Calculated properties

| compound | space group | case | functional | result |
|---|---|---|---|---|
| TcCl3 | C2/m, #12 | at T = 300 K | r2SCAN+rVV10 | phonon frequency below which 50% of the heat is carried 52 cm⁻¹; phonon frequency below which 90% of the heat is carried 115 cm⁻¹ |
| YBi2O4Cl | P4/mmm, #123 | - | r²SCAN | vibrational contribution to the free energy at 50 K 49 meV atom⁻¹; vibrational contribution to the free energy at 100 K 46 meV atom⁻¹; vibrational contribution to the free energy at 200 K 31 meV atom⁻¹; vibrational contribution to the free energy at 298 K 8 meV atom⁻¹; vibrational contribution to the free energy at 600 K -102 meV atom⁻¹; vibrational contribution to the free energy at 1000 K -307 meV atom⁻¹ |
| SrAs | P-62m, #189 | at T = 300 K | r2SCAN+rVV10 | lattice contribution to the thermal conductivity parallel to a 4.4 W/m-K; κ_lat (b axis) 4.4 W/m-K; lattice thermal conductivity along the c axis 4.5 W/m-K |
| BaAg2SiTe3S | Cm, #8 | - | HSE06 + spin-orbit coupling | intrinsic Seebeck coefficient along the direction of highest electrical conductivity at 900 K 7 uV/K; thermopower S at 600 K (undoped, direction of second-highest electrical conductivity) -51 uV/K; thermopower S at 900 K (undoped, direction of second-highest electrical conductivity) -46 uV/K; undoped Seebeck coefficient along the third-best conducting direction at 900 K -74 uV/K |
| NaCuMgSnSe4 | I-4, #82 | - | r²SCAN | formation enthalpy -0.8 eV atom⁻¹ |
| YRhZnSi2 | I-4m2, #119 | - | r²SCAN | plasma frequency 4.25 eV; RMS Fermi velocity 5.63 ×10⁵ m/s; interconnect figure of merit ρλ 16.2 ×10⁻¹⁶ Ω m²; lowest Drude plasma frequency 3.98 eV; maximum plasma frequency 4.76 eV; ρ0λ along the best axis 12.2 ×10⁻¹⁶ Ω m² |
| Ta5CN4 | Amm2, #38 | (031) facet | r²SCAN | surface energy 3.0 J m⁻² |
| Sr3PbBr6Cl2 | C2/m | - | r2SCAN+rVV10 | distance to the convex hull 86 meV atom⁻¹; cohesive energy 3.84 eV atom⁻¹; theoretical density 4.00 g/cc; ΔHf (incl. SOC) -2.115 eV atom⁻¹ |